{"compound": "Ta7Fe6", "space_group": "R-3m", "method": "PBE", "unit-cell volume (hexagonal axes, 39 atoms) [Å³]": 573.3}
{"compound": "α-AlH3", "method": "LDA", "unit cell volume (hexagonal axes) [Å³]": 183.8, "number of formula units Z": 6, "volume per atom [Å³]": 7.659}
{"compound": "body-centered cubic Li", "method": "r2SCAN", "unit cell volume [Å³]": 42.09, "number of atoms in the cell": 2}
{"compound": "WSeS", "space_group": "C2/m", "method": "r²SCAN+D3(BJ)+SOC", "unit cell volume [Å³]": 463.6, "number of atoms in the cell": 24}
{"compound": "BaBiS3", "space_group": "Imma", "method": "SevenNet-0 (machine-learned potential)", "conventional cell volume (20 atoms) [Å³]": 583.2}
{"compound": "ZnS", "space_group": "Pmmn", "method": "Stillinger-Weber (force field)", "volume of the conventional unit cell [Å³]": 282.9, "number of atoms in the cell": 12}
{"compound": "Ta2VO6", "space_group": "P42/mnm", "method": "HSE06", "remark": "not the ground state", "volume of the conventional unit cell [Å³]": 208.4, "number of atoms in the cell": 18, "volume per atom [Å³]": 11.58}
{"compound": "Hf3TiSe8", "space_group": "C2/m", "method": "optB88-vdW", "unit cell volume [Å³]": 592.8, "number of formula units Z": 2}
{"compound": "MoCo2Ni", "space_group": "P4/mmm", "method": "LDA", "unit cell volume (4 atoms) [Å³]": 43.79}
{"compound": "CoNiGeSi", "space_group": "P21/m", "method": "PBEsol", "volume of the conventional unit cell (Z = 2) [Å³]": 98.43}
{"compound": "half-Heusler ScPdSb", "space_group": "F-43m", "method": "rev-vdW-DF2", "cell volume (12 atoms) [Å³]": 254.8}
{"compound": "Y4CGa2", "space_group": "I4/mmm", "method": "r2SCAN", "unit cell volume [Å³]": 337.1, "number of formula units Z": 2}
{"compound": "La2ScInO6", "space_group": "R-3", "method": "CAM-B3LYP", "volume of the conventional unit cell (hexagonal axes) [Å³]": 411.4, "number of formula units Z": 3}
{"compound": "Rb4Na2(O2)3", "space_group": "Immm", "method": "r2SCAN", "cell volume [Å³]": 476.6, "number of atoms in the cell": 24}
{"compound": "Zn3SSeTe", "space_group": "Imm2", "method": "MACE-MPA-0 (machine-learned potential)", "cell volume [Å³]": 293.3, "number of formula units Z": 2}
{"compound": "SrCaMg4", "space_group": "P6_3mc", "method": "r²SCAN+rVV10", "volume of the unit cell (12 atoms) [Å³]": 354.1}
{"compound": "Sr4BiAs", "space_group": "Cmcm", "method": "LDA", "cell volume V (Z = 4) [Å³]": 802.9}
{"compound": "Pt5IrSi3", "space_group": "Amm2", "method": "r2SCAN", "conventional cell volume (Z = 2) [Å³]": 262.3}
{"compound": "BaMnSb2", "space_group": "I4/mmm", "method": "PET-OMat-S (machine-learned potential)", "volume of the unit cell [Å³]": 488.6, "number of formula units Z": 4}
{"compound": "HoNi4Ga8", "space_group": "I4/mmm", "method": "PBE", "cell volume (26 atoms) [Å³]": 379.9}
{"compound": "TaCrNi6", "space_group": "Pmm2", "method": "r2SCAN", "unit-cell volume (8 atoms) [Å³]": 91.99}
{"compound": "C6H14Cl2N2O2Zn", "space_group": "P-1", "method": "r²SCAN+rVV10", "volume of the conventional unit cell (54 atoms) [Å³]": 553.0}
{"compound": "Cs2K2Mg4SbP3", "space_group": "I4mm", "method": "r2SCAN", "cell volume [Å³]": 708.5, "number of formula units Z": 2}
{"compound": "Zr3Ga", "space_group": "Pmmn", "method": "LDA", "volume of the unit cell (8 atoms) [Å³]": 156.6}